| Formula | Space group | Functional | Width of hyperbolic range [eV] | Mean interband ε2 from 800 to 2500 nm |
|---|---|---|---|---|
| LiSn$_3$I$_8$ | R$\bar{3}$m | r²SCAN+rVV10 | 0.00 | 0.62 |
| BaPt$_4$Zn$_6$ | P$\bar{6}$m2 | r2SCAN meta-GGA | 0.00 | 58 |
| HfZrTiNb | P4mm | r2SCAN meta-GGA | 0.00 | 50 |
| Ca3Mg9Ag2 | Immm | r2SCAN meta-GGA | 0.00 | 38 |
| Ni$_6$B$_2$As | Immm | r2SCAN meta-GGA | 0.00 | 47 |
| CaMg$_4$Au$_5$ | P4/mmm | r2SCAN meta-GGA | 0.00 | 35 |
| YNi$_4$Sn$_2$ | I4/mcm | r2SCAN meta-GGA | 0.00 | 28 |
| RuCu3Zn4 | P4/mmm | r2SCAN meta-GGA | 0.00 | 41 |
| La$_3$ScMg$_4$ | P4/mmm | r2SCAN meta-GGA | 0.00 | 39 |
| LaPd$_2$Zn$_9$ | I4$_1$/amd | r2SCAN meta-GGA | 0.00 | 55 |
| Na$_3$Pt$_9$B$_5$ | Cmcm | r2SCAN meta-GGA | 0.03 | 37 |
| LaGaAl$_2$ | Ama2 | r2SCAN meta-GGA | 0.00 | 38 |
| BiInNbO$_6$ | P4$_2$nm | r2SCAN meta-GGA | 0.40 | 1.3 |
| Sr2Pd3PtBi4 | P-4m2 | r²SCAN+rVV10 | 0.00 | 35 |
| CaMg$_4$Ag$_5$ | P4/mmm | r2SCAN meta-GGA | 0.00 | 28 |
| ZrTi$_5$ | P$\bar{6}$2m | r2SCAN meta-GGA | 0.00 | 44 |
| Ag2Au3Zn7 | P2/m | r2SCAN meta-GGA | 0.00 | 25 |
| BaPt2Sn | Pmmn | r2SCAN meta-GGA | 0.59 | 31 |
| Sr$_4$Pt$_2$Bi$_5$ | P2/m | r²SCAN+rVV10 | 0.00 | 30 |
| Sc$_6$C$_2$AsSe$_3$ | C2/m | r2SCAN meta-GGA | 0.00 | 1.2 |
| V$_3$Mn$_2$Rh | P4/mmm | r2SCAN meta-GGA | 0.00 | 40 |
| Hf$_2$TiAl$_3$ | P6$_3$/mmc | r2SCAN meta-GGA | 0.00 | 40 |
| CaIrPd | Imma | r2SCAN meta-GGA | 0.00 | 39 |
| AgNiSe2 | R-3m | r2SCAN meta-GGA | 0.00 | 23 |
| CaPt$_2$Al$_3$ | C2/m | r2SCAN meta-GGA | 0.00 | 51 |
| La$_3$Ni$_2$Zn$_2$ | C2/m | r2SCAN meta-GGA | 0.00 | 41 |
| ordered Sr$_{0.5}$Ca$_{0.5}$CuGe | P$\bar{3}$m1 | r2SCAN meta-GGA | 0.12 | 13 |
| Y2PdPt | P4/mmm | r2SCAN meta-GGA | 0.00 | 10 |
| Y$_6$SnTe$_5$ | C2/m | r²SCAN+rVV10 | 0.00 | 3.4 |
| Rh$_5$PtZn$_6$ | Cmmm | r2SCAN meta-GGA | 0.00 | 16 |
| Ba$_2$AgAl | R3m | r²SCAN+rVV10 | 0.00 | 30 |
| SrPt2Zn9 | I41/amd | r2SCAN meta-GGA | 0.00 | 56 |